DFT results

crystal; symmetry; case; functional; remark; result
HfTiNbN3; I4mm; at 1.5 GPa; LAK; -; DOS near EF (about ±0.2 eV) 0.309 states/eV per atom
ReFePd; No. 156; -; GGA-PBEsol; "not the ground state; doubtful"; "DOS near EF (about ±0.2 eV) 0.967 states/eV per atom; average electron speed at the Fermi level 3.823 10⁵ m/s; Hill-averaged shear modulus GH 130.5 GPa; Young's modulus E in the Hill approximation 339.4 GPa; elastic constant C11 520.7 GPa; elastic constant C12 232.5 GPa"